We ran r2SCAN on CaTi5O11 [Pnma, orthorhombic] and found that its √⟨u²⟩ per Cartesian component for Ca at 0 K is 0.052 Å, its √⟨u²⟩ per Cartesian component for Ti at 0 K is 0.039 Å and its √⟨u²⟩ per Cartesian component for O at 0 K is 0.058 Å.